Simulation summary

[r2SCAN] Rb2Sc2F4Br3Cl in I4mm, under biaxial strain of -1.5% in the (001) plane: lattice constant a = 5.661 Å, lattice constant c = 18.15 Å, density = 3.495 g/cm³, mean distance to the nearest neighbour = 2.436 Å, shortest distance from Sc to its first shell of neighbours = 2.001 Å, longest distance from Sc to its first shell of neighbours = 2.003 Å
[r2SCAN] Nb12Pt3In in Pmmm: resistivity times mean free path along worst axis = 21.1 ×10⁻¹⁶ Ω m²
[r2SCAN] ScZrRhCu in F-43m: states at the Fermi level = 0.70 per eV per atom
[r2SCAN] Sc2VCo2 in C2/c: field gradient Vzz (Sc) = 2.58 ×10²¹ V/m², field gradient's asymmetry (Sc) = 0.77, quadrupole coupling size (Sc) = 13.8 MHz, highest NQR line (Sc) = 2.76 MHz, field gradient Vzz (V) = -3.07 ×10²¹ V/m², field gradient's asymmetry (V) = 0.27
[r2SCAN] EuTi(BO3)2 in R-3: energy above hull = 6 meV/atom, cohesive energy = 6.66 eV/atom, density = 4.75 g/cm³
[r2SCAN] Sc5CSe4 in I4/mmm: states at the Fermi level per eV per atom of its element (Sc 3d) = 0.68, states at the Fermi level per eV per atom of its element (C 2p) = 0.058, states at the Fermi level per eV per atom of its element (Se 4p) = 0.052
[r2SCAN] Y3Mg3PtSi2 in P-62m: elastic constant (C11) = 142 GPa, elastic constant (C12) = 37.2 GPa, elastic constant (C13) = 58.8 GPa, elastic constant (C33) = 137 GPa, elastic constant (C44) = 75.5 GPa
[r2SCAN] La3FeAlS7 in P6_3: isochoric specific heat at 298 K = 0.377 J/(g K)